CoPS3 (C2/m) | PBE0 | unit cell volume: 438.4 Å³ | number of formula units Z: 4
NiPO4 (P3_121) | MACE-MPA-0 (machine-learned potential) | unit cell volume: 257.5 Å³ | number of formula units Z: 3
Zr2N2O (C2/m) | MACE-MPA-0 (machine-learned potential) | unit cell volume: 377.5 Å³ | number of atoms in the cell: 30
CuOsBr6 (C2/m) | r²SCAN+U+rVV10 | unit cell volume: 431.0 Å³ | number of formula units Z: 2 | volume per atom: 26.94 Å³
Y2Ni2Al (Immm) | HSE06 | unit cell volume (10 atoms): 187.2 Å³ | volume per atom: 18.72 Å³
Rb2USb3O12 (R-3m) | r2SCAN | unit cell volume (hexagonal axes): 873.2 Å³ | number of formula units Z: 3
Ir5Ru (P4/mmm) | r2SCAN | unit cell volume (Z = 1): 84.53 Å³
corundum-type V2O3 (R-3c) | HSEsol | unit cell volume (hexagonal axes): 295.8 Å³ | number of formula units Z: 6
Co2Pt (Pnma) | r2SCAN | unit cell volume (Z = 4): 150.5 Å³
zincblende GaSb (F-43m) | PET-OMAD-S (machine-learned potential) | unit cell volume: 228.1 Å³ | number of atoms in the cell: 8
Be2AlSbTe2 (Cc) | r²SCAN+rVV10 | unit cell volume: 590.9 Å³ | number of atoms in the cell: 24 | volume per atom: 24.62 Å³
spinel Co2SiO4 | r²SCAN+rVV10 | unit cell volume (Z = 8): 524.2 Å³